Calculated properties

Compound, Symmetry, Case, Method, Remark, Result, observed
Se2Si7, "I-4m2, No. 119", -, r2SCAN+rVV10, -, ρ_calc 2.98 g/cm^3; energy relative to competing phases 64 meV per atom; atomization energy per atom 4.45 eV atom⁻¹, -
amorphous Si0.36Al0.31Ti0.17Na0.16Ox, -, -, r2SCAN+rVV10, a learned potential made the glass, volumetric mass density 2.684 g/cm^3; tensile modulus 71.835 GPa; mean coordination of the cations 4.483; average distance between bonded atoms 1.893 Å; formation energy relative to the pure elements -3.023 eV atom⁻¹, -
Cr3OsTa4, "Pmmm, No. 47", ISPIN = 1, r2SCAN, -, ρ_calc 14.81 g/cm^3; atomization energy per atom 6.41 eV atom⁻¹; electronic density of states at the Fermi level N(E_F) 0.593 per eV per atom, -
C4Nb10P7SnTa2, "P-6m2, No. 187", -, r2SCAN, -, ρ_calc 7.89 g/cm^3; energy relative to competing phases 52 meV per atom; atomization energy per atom 6.60 eV atom⁻¹; electronic density of states at the Fermi level N(E_F) 0.37 per eV per atom, -
cinnabar-type HgSe, P3121, -, r2SCAN+rVV10, -, ρ_calc 8.89 g/cm^3; energy relative to competing phases -157 meV per atom; atomization energy per atom 1.98 eV atom⁻¹, "HgSe (F-43m): cohesive energy = 1.82 eV per atom (298 K); HgSe (tiemannite, F-43m): density = 8.266 g/cm³"
Li12MgZn12In4Ge16, I-43m, -, r2SCAN, -, ρ_calc 4.91 g/cm^3; energy relative to competing phases 116 meV per atom; atomization energy per atom 2.57 eV atom⁻¹; electronic density of states at the Fermi level N(E_F) 0.40 per eV per atom, -
BaCoInO4, "P21, No. 4", -, r2SCAN+U, -, ρ_calc 6.25 g/cm^3; energy relative to competing phases 72 meV per atom, -
Ba2Na6SrTe6, "R-3, No. 148", -, r2SCAN+rVV10, -, ρ_calc 3.97 g/cm^3; energy relative to competing phases 12 meV per atom; atomization energy per atom 3.37 eV atom⁻¹, -